At the r²SCAN level, NbV3Mo4 [P4/mmm] shows a bulk resistivity times mean free path along the axis where the product is largest of 6.71 ×10⁻¹⁶ Ω m². At the r²SCAN level, Sc5Mg2Ni2Pd [P4/mbm] shows a bulk resistivity times mean free path along the axis where the product is largest of 27.9 ×10⁻¹⁶ Ω m². According to r²SCAN, LaCoGe3 [I4mm] has a bulk resistivity times mean free path along the axis where the product is largest of 23.4 ×10⁻¹⁶ Ω m². According to r²SCAN, NdMo6S8 [R-3] has a bulk resistivity times mean free path along the axis where the product is largest of 88.3 ×10⁻¹⁶ Ω m². At the r²SCAN level, Co2Al [Cmcm] shows a bulk resistivity times mean free path along the axis where the product is largest of 14.2 ×10⁻¹⁶ Ω m² and a spin polarisation of the current of 72 %. At the r²SCAN level, HfNb2C3 [Immm] shows a bulk resistivity times mean free path along the axis where the product is largest of 13.2 ×10⁻¹⁶ Ω m². According to r²SCAN, HfTiSi4 [Amm2] has a bulk resistivity times mean free path along the axis where the product is largest of 59.8 ×10⁻¹⁶ Ω m². At the r²SCAN level, CaYPd4Sn2 [P-6m2] shows a bulk resistivity times mean free path along the axis where the product is largest of 18.4 ×10⁻¹⁶ Ω m². According to r²SCAN, Pd4AuBi [C2/m] has a bulk resistivity times mean free path along the axis where the product is largest of 18.2 ×10⁻¹⁶ Ω m². At the r²SCAN level, Mn2Co [C2/m] shows a bulk resistivity times mean free path along the axis where the product is largest of 38.0 ×10⁻¹⁶ Ω m². At the r²SCAN level, CaMg8Ga4 [I4/mmm] shows a bulk resistivity times mean free path along the axis where the product is largest of 17.7 ×10⁻¹⁶ Ω m². According to r2SCAN+rVV10, La6PtS5 [C2/m] has a bulk resistivity times mean free path along the axis where the product is largest of 51.7 ×10⁻¹⁶ Ω m².